{"compound": "BaMn3Ti18O38", "space_group": "P-1, No. 2", "method": "r2SCAN+U", "me* at 15° from the (100) plane normal [m0]": 10, "electron effective mass me* (15° off the b-axis) [m0]": 15, "electron effective mass along a direction 13° from the reciprocal axis c* [m0]": 24}
{"compound": "FeInGaO4", "space_group": "Imma, No. 74", "method": "r2SCAN+U", "me* along a [m0]": 0.27, "me*[001] [m0]": 0.29, "conduction-band effective mass along b [m0]": 0.30}
{"compound": "CrSnF4", "space_group": "C2/c, No. 15", "method": "r2SCAN+U", "electron effective mass at 16° from the a axis [m0]": 0.65, "electron effective mass along a direction 16° from the reciprocal axis c* [m0]": 0.74, "conduction-band effective mass along b [m0]": 0.88}
{"compound": "BaPr2ZnS5", "space_group": "I4/mcm, No. 140", "method": "r2SCAN", "electron mass m* in the basal (ab) plane [m0]": 0.38, "me*[001] [m0]": 1.2}
{"compound": "NaMn2AsO6", "space_group": "R3, No. 146", "method": "r2SCAN+U", "electron mass m* in the basal (ab) plane [m0]": 3.4, "me*[001] [m0]": 5.7}
{"compound": "Cs3Mn2Br7", "space_group": "I4/mmm, No. 139", "method": "r2SCAN+U+rVV10", "electron mass m* in the basal (ab) plane [m0]": 0.33, "me*[001] [m0]": 1.1}
{"compound": "RbLuZnO3", "space_group": "Cmcm, No. 63", "method": "r2SCAN", "me*[001] [m0]": 0.36, "me* along a [m0]": 0.38, "conduction-band effective mass along b [m0]": 0.43}
{"compound": "Rb3PuSb2Te6", "space_group": "C2/m, No. 12", "method": "r2SCAN+rVV10", "conduction-band effective mass along b [m0]": 8.1, "me* along a [m0]": 25}